Computed values

Formula, Space group, Functional, Result
LaCI, C2/m, r2SCAN meta-GGA, cell volume (Z = 4) 354.8 Å³; volume per atom 29.57 Å³
CaZn2SSe2, I-4m2, mBEEF, unit-cell volume (12 atoms) 311.3 Å³